Calculations on NiAlSi [F$\bar{4}$3m] with r²SCAN, for the best-conducting or the mean polarisation yield an E$_{pl}$ of the lowest plasmon mode (best-conducting or average polarization) of 2.01 eV.